Y6Si2Te3S (C2/m, #12); r²SCAN+rVV10; bulk modulus B0 72 GPa
TaTiGeC (P-6m2, #187); DFT (r2SCAN); bulk modulus B0 191 GPa
AlGaY2C (P4/mmm, #123); DFT (r2SCAN); bulk modulus B0 98 GPa
SnHgAg2Te3S (Cm, #8); r²SCAN+rVV10; bulk modulus B0 40 GPa
phenakite (Be2SiO4); DFT (r2SCAN); bulk modulus B0 187 GPa; vs expt.: bulk modulus = 212.8 GPa (phenacite, single crystal, 298 K, adiabatic)
InMg4AgLa (P4/mmm, #123); PET-OMAD-S (machine-learned potential); bulk modulus B0 46 GPa
Mn4Pt4BiSb3 (P-43m); DFT (r2SCAN); bulk modulus B0 113 GPa
SrLaIr2Ge4 (Amm2); DFT (r2SCAN); bulk modulus B0 103 GPa